* NbRuPt2 (P4/mmm): DFT-LDA volume of the unit cell (Z = 1) 58.41 Å³, volume per atom 14.60 Å³
* Zr5Zn3In (P63/mcm): r²SCAN volume of the unit cell 358.2 Å³, number of formula units Z 2
* BaBe3O4 (P-62c, hexagonal): r²SCAN volume of the unit cell 172.7 Å³, number of atoms in the cell 16
* hafnium monosilicide (Cmmm, orthorhombic): GGA-PBE volume of the unit cell (4 atoms) 70.98 Å³
* CdSnSe2 (P-6m2): r2SCAN+rVV10 volume of the unit cell 271.5 Å³, number of formula units Z 2
* V5GaAl2 (I4/mmm, tetragonal): r²SCAN volume of the unit cell 220.5 Å³, number of atoms in the cell 16
* R-Nb2O5 (C2/m): r²SCAN volume of the unit cell (14 atoms) 196.1 Å³
* Sr2MnUO6 (R-3, rhombohedral): r2SCAN+U volume of the unit cell (hexagonal axes, Z = 3) 428.4 Å³, volume per atom 14.28 Å³
* sodium hafnate (C2/c, monoclinic): r2SCAN+D3(BJ) volume of the unit cell (24 atoms) 347.7 Å³
* WRuO4 (Pmmm, orthorhombic): CHGNet 0.3.0 (machine-learned potential) (remark: doubtful: it relaxed to a cell whose proportions differ from the given one's by over 8%) volume of the unit cell (12 atoms) 138.8 Å³
* SI2 (P42/mnm): PET-OMat-S+D3(BJ) (machine-learned potential) volume of the unit cell 224.8 Å³, number of atoms in the cell 6
* Hf4TiN5 (R-3m, rhombohedral): r2SCAN+rVV10 volume of the unit cell (hexagonal axes) 333.9 Å³, number of formula units Z 3